When In on Cd's site in HgCd7Te8 (space group F-43m) (site 24g at 0.0 0.25 0.25, in the growth that favours it most) is calculated with r2SCAN+rVV10 with HSE06 band edges, the formation energy with Fermi level in mid gap is 0.03 eV. We ran r2SCAN with HSE06 band edges on a C-on-O substitution in Pt$_{3}$CaO$_{6}$ (space group Cmmm, No. 65) (site 8p at 0.21 0.37 0, in the growth that favours it most) (remark: further charges may be stable) and found that its formation energy with Fermi level in mid gap is 4.76 eV. When a F-on-O substitution in Ta$_{3}$LaO$_{9}$ (space group Pnma, No. 62) (site 4c at 0.44 0.25 0.52, in the growth that favours it most) is calculated with r2SCAN with HSE06 band edges (remark: further charges may be stable), the formation energy with Fermi level in mid gap is -0.93 eV. When a vacancy on the Bi sublattice in CuBi$_{2}$SbO$_{6}$ (space group P2$_{1}$/c, No. 14) (in the growth that favours it most) is calculated with r2SCAN with HSE06 band edges (remark: further charges may be stable), the formation energy with Fermi level in mid gap is 0.05 eV. When Ho on Al's site in PKU-5 (Al4B6O15) (site 9b at 0.02 0.77 0.06, in the growth that favours it most) is calculated with r2SCAN with HSE06 band edges, the formation energy with Fermi level in mid gap is 2.87 eV. We ran r2SCAN with HSE06 band edges on a Ce-on-La substitution in La$_{2}$Zr$_{2}$O$_{7}$ (lanthanum zirconate) (space group Fd-3m, No. 227) (in the growth that favours it most) and found that its formation energy with Fermi level in mid gap is 0.00 eV. When Cu vacancy in Cu3AsS4 (space group Pmn21) (site 2a at 0 0.16 0, in the growth that favours it most) is calculated with r2SCAN with HSE06 band edges (remark: further charges may be stable), the formation energy with Fermi level in mid gap is 0.05 eV. We ran r2SCAN with HSE06 band edges on a Cl-on-O substitution in B-type yttrium oxide (site 2a at 0 0 0, in the growth that favours it most) and found that its formation energy with Fermi level in mid gap is -0.53 eV. When interstitial S in CuNbS3 (space group Pnma) (in the growth that favours it most) is calculated with r2SCAN with HSE06 band edges (remark: further charges may be stable), the formation energy with Fermi level in mid gap is 1.56 eV. We ran r2SCAN with HSE06 band edges on N vacancy in Mg3BN3 (space group P4/mmm) (site 1c at 0.5 0.5 0, in the growth that favours it most) (remark: further charges may be stable) and found that its formation energy with Fermi level in mid gap is -0.15 eV. When the K self-interstitial in antifluorite potassium hexachloroplatinate (in equilibrium with the phases into which the crystal would decompose) is calculated with r2SCAN+rVV10 with HSE06 band edges (remark: further charges may be stable), the formation energy with Fermi level in mid gap is 1.36 eV. We ran r2SCAN with HSE06 band edges on Nd on Dy's site in monoclinic Dy2O3 (space group C2/m) (site 4i at 0.14 0 0.49, in the growth that favours it most) (remark: further charges may be stable) and found that its formation energy with Fermi level in mid gap is 0.03 eV. When K on Ba's site in Ba3HfF10 (space group Cmcm) (site 4c at 0 0.11 0.25, in the growth that favours it most) is calculated with r2SCAN with HSE06 band edges (remark: further charges may be stable), the formation energy with Fermi level in mid gap is -1.65 eV. When the O self-interstitial in Cd$_{2}$Na$_{3}$AsO$_{6}$ (space group C2/m, No. 12) (in the growth that favours it most) is calculated with r2SCAN with HSE06 band edges, the formation energy with Fermi level in mid gap is 2.70 eV. We ran r2SCAN with HSE06 band edges on a Co-on-Al substitution in Al$_{4}$C$_{2}$SeS (space group I-4, No. 82) (in the growth that favours it most) and found that its formation energy with Fermi level in mid gap is 3.04 eV. We ran r2SCAN with HSE06 band edges on a Sc-on-Ca substitution in orthorhombic calcium hydride (in the growth that favours it most) (remark: further charges may be stable) and found that its formation energy with Fermi level in mid gap is -0.19 eV. We ran r2SCAN with HSE06 band edges on F on O's site in delafossite CuScO2 (space group R-3m) (in the growth that favours it most) and found that its formation energy with Fermi level in mid gap is 2.08 eV. We ran r2SCAN with HSE06 band edges on Si on B's site in CsNbB2O6 (space group Pmn21) (in the growth that favours it most) and found that its formation energy with Fermi level in mid gap is -0.28 eV. When H at an interstitial site in dehydroxylated pyrophyllite (Al$_{2}$Si$_{4}$O$_{11}$) (space group P-1, No. 2) (in the growth that favours it most) is calculated with r2SCAN+rVV10 with HSE06 band edges, the formation energy with Fermi level in mid gap is 1.15 eV. When Se vacancy in Sb8Se9S3 (space group P-1) (site 2i at 0.02 0.31 0.79, in the growth that favours it most) is calculated with r2SCAN+rVV10 with HSE06 band edges (remark: further charges may be stable), the formation energy with Fermi level in mid gap is 0.87 eV. We ran r2SCAN with HSE06 band edges on a substitutional B impurity in silicon-I (in the growth that favours it most) and found that its formation energy with Fermi level in mid gap is 0.80 eV. We ran r2SCAN with HSE06 band edges on a Si-on-Ga substitution in Ga$_{2}$MgBa$_{2}$P$_{4}$ (space group C2/m, No. 12) (in the growth that favours it most) and found that its formation energy with Fermi level in mid gap is 0.18 eV. When antisite Cu on the Ca sublattice in Cu$_{2}$CaO$_{4}$ (space group I4$_{1}$/a, No. 88) (in equilibrium with the phases into which the crystal would decompose) is calculated with r2SCAN with HSE06 band edges, the formation energy with Fermi level in mid gap is 1.98 eV. We ran r2SCAN with HSE06 band edges on Li vacancy in LiH (space group Fm-3m) (in the growth that favours it most) and found that its formation energy with Fermi level in mid gap is 1.81 eV.